Computed values

Crystal; Symmetry; Functional; Remark; Mixing enthalpy with respect to C2/m MgV₂O₆ and C2/m MgV₂S₆ [meV/atom]
MgV₂S₄O₂; Cm, #8; PET-OMAD-S (machine-learned potential); doubtful: the cell and its end members may not have kept one structure; 64.78